First-principles data

| Crystal | Space group | Method | Bulk modulus in the Reuss approximation at T = 300 K from the r2SCAN meta-GGA [GPa] |
|---|---|---|---|
| ZnCo2O4 | P2/m | r2SCAN, Reuss's bound at 300 K | 156.3 |